Calculated properties

tetragonal BaZnBr₄ (I4₁/a) by r2SCAN -> calculated Eg 4.2 eV